Computed values

When GaSnO₂ in R-3m, No. 166 is calculated with r2SCAN, the EFG V_zz (O) is -0.30 ×10²¹ V/m², the O-site field-gradient asymmetry parameter is 0.00, the size of the O NMR quadrupolar coupling C_Q is 0.185 MHz and the highest ν_NQR(O) is 0.056 MHz.

When CaMn(PO₄)₂ in P-3, No. 147 is calculated with r2SCAN+U, the EFG V_zz (Ca) is 0.54 ×10²¹ V/m², the Ca-site field-gradient asymmetry parameter is 0.00, the size of the Ca NMR quadrupolar coupling C_Q is 0.531 MHz, the highest ν_NQR(Ca) is 0.114 MHz, the EFG V_zz (Mn) is -1.34 ×10²¹ V/m² and the Mn-site field-gradient asymmetry parameter is 0.00.

We ran r2SCAN+rVV10 on CaMgSb2 in Pnma and found that its EFG V_zz (Ca) is -0.34 ×10²¹ V/m², its Ca-site field-gradient asymmetry parameter is 0.97, its size of the Ca NMR quadrupolar coupling C_Q is 0.338 MHz and its highest ν_NQR(Ca) is 0.065 MHz.

When Ni₃CuAl₂ in Cmmm, No. 65 is calculated with r2SCAN, the EFG V_zz (Cu) is -3.13 ×10²¹ V/m², the Cu-site field-gradient asymmetry parameter is 0.26, the size of the Cu NMR quadrupolar coupling C_Q is 16.7 MHz, the highest ν_NQR(Cu) is 8.42 MHz, the EFG V_zz (Al) is 0.42 ×10²¹ V/m² and the Al-site field-gradient asymmetry parameter is 0.94.

When TiPdSn in P6₃/mmc, No. 194 is calculated with r2SCAN, the EFG V_zz (Ti) is -4.32 ×10²¹ V/m², the Ti-site field-gradient asymmetry parameter is 0.11, the size of the Ti NMR quadrupolar coupling C_Q is 25.8 MHz, the highest ν_NQR(Ti) is 5.53 MHz, the EFG V_zz (Pd) is 1.88 ×10²¹ V/m² and the Pd-site field-gradient asymmetry parameter is 0.01.

When LiVH4P4O14 in P-1 is calculated with r2SCAN+U+rVV10, the EFG V_zz (Li) is -0.24 ×10²¹ V/m², the Li-site field-gradient asymmetry parameter is 0.92, the size of the Li NMR quadrupolar coupling C_Q is 0.228 MHz, the highest ν_NQR(Li) is 0.129 MHz, the EFG V_zz (V) is -6.01 ×10²¹ V/m² and the V-site field-gradient asymmetry parameter is 0.39.

When Ca₂Zn₂GeSi in P-6m2, No. 187 is calculated with r2SCAN, the EFG V_zz (Ca) is -0.09 ×10²¹ V/m², the Ca-site field-gradient asymmetry parameter is 0.00, the size of the Ca NMR quadrupolar coupling C_Q is 0.084 MHz, the highest ν_NQR(Ca) is 0.018 MHz, the EFG V_zz (Si) is -0.35 ×10²¹ V/m² and the Si-site field-gradient asymmetry parameter is 0.00.

We ran r2SCAN on Sr₃Ir₄Si₄ in I-43m, No. 217 and found that its EFG V_zz (Sr) is -17.1 ×10²¹ V/m², its Sr-site field-gradient asymmetry parameter is 0.00, its size of the Sr NMR quadrupolar coupling C_Q is 126 MHz, its highest ν_NQR(Sr) is 21.1 MHz, its EFG V_zz (Si) is -4.58 ×10²¹ V/m² and its Si-site field-gradient asymmetry parameter is 0.00.

We ran r2SCAN on BaAg₂HfF₈ in P2/m, No. 10 and found that its EFG V_zz (Ag) is 10.4 ×10²¹ V/m², its Ag-site field-gradient asymmetry parameter is 0.15, its EFG V_zz (Ba) is -15.1 ×10²¹ V/m², its Ba-site field-gradient asymmetry parameter is 0.37, its size of the Ba NMR quadrupolar coupling C_Q is 86.0 MHz and its highest ν_NQR(Ba) is 44.0 MHz.

When filled skutterudite ThRu₄P₁₂ is calculated with r2SCAN, the EFG V_zz (Th) is 0.00 ×10²¹ V/m², the EFG V_zz (Ru) is 3.38 ×10²¹ V/m², the Ru-site field-gradient asymmetry parameter is 0.00, the size of the Ru NMR quadrupolar coupling C_Q is 37.6 MHz, the highest ν_NQR(Ru) is 11.3 MHz and the EFG V_zz (P) is -6.68 ×10²¹ V/m².

When YFe2Si2B in P4/mmm is calculated with r2SCAN, the EFG V_zz (B) is 1.42 ×10²¹ V/m², the B-site field-gradient asymmetry parameter is 0.00, the size of the B NMR quadrupolar coupling C_Q is 1.40 MHz and the highest ν_NQR(B) is 0.698 MHz.

When YFeGe2O7 in C2/m is calculated with r2SCAN+U, the EFG V_zz (Y) is -15.2 ×10²¹ V/m², the Y-site field-gradient asymmetry parameter is 0.67, the EFG V_zz (Fe) is -4.93 ×10²¹ V/m² and the Fe-site field-gradient asymmetry parameter is 0.45.

We ran r2SCAN on TbCuSi in P6₃/mmc, No. 194 and found that its EFG V_zz (Cu) is 7.64 ×10²¹ V/m², its Cu-site field-gradient asymmetry parameter is 0.00, its size of the Cu NMR quadrupolar coupling C_Q is 40.6 MHz, its highest ν_NQR(Cu) is 20.3 MHz, its EFG V_zz (Si) is 0.22 ×10²¹ V/m² and its Si-site field-gradient asymmetry parameter is 0.00.

When Ti5Ge2Sb2 in Cmce is calculated with r2SCAN, the EFG V_zz (Ge) is 6.18 ×10²¹ V/m², the Ge-site field-gradient asymmetry parameter is 0.11, the size of the Ge NMR quadrupolar coupling C_Q is 29.3 MHz, the highest ν_NQR(Ge) is 4.88 MHz, the EFG V_zz (Sb) is 8.66 ×10²¹ V/m² and the Sb-site field-gradient asymmetry parameter is 0.69.

We ran r2SCAN+rVV10 on Ba₄As₂Te in I4₁/amd, No. 141 and found that its EFG V_zz (Ba) is 1.31 ×10²¹ V/m², its Ba-site field-gradient asymmetry parameter is 0.29, its size of the Ba NMR quadrupolar coupling C_Q is 7.47 MHz, its highest ν_NQR(Ba) is 3.79 MHz, its EFG V_zz (As) is -3.88 ×10²¹ V/m² and its As-site field-gradient asymmetry parameter is 0.93.

When ScTiNi₂Sn₂ in R3m, No. 160 is calculated with r2SCAN, the EFG V_zz (Sc) is -0.50 ×10²¹ V/m², the Sc-site field-gradient asymmetry parameter is 0.00, the size of the Sc NMR quadrupolar coupling C_Q is 2.68 MHz, the highest ν_NQR(Sc) is 0.575 MHz, the EFG V_zz (Ti) is 0.38 ×10²¹ V/m² and the Ti-site field-gradient asymmetry parameter is 0.00.